marcasite ferrous disulfide (Pnnm), temperature: 600, bands: hse06, doping: 21 by Boltzmann transport with scattering in proportion to the density of states (r2SCAN's bands fitted to HSE06's, with spin-orbit coupling) → Seebeck coefficient α with DOS-proportional scattering at an n-type doping level of 10²¹ cm⁻³ and 600 K -48 μV K⁻¹, thermopower at 600 K for hole doping of 10²¹ cm⁻³ in the DOS scattering model 11 μV K⁻¹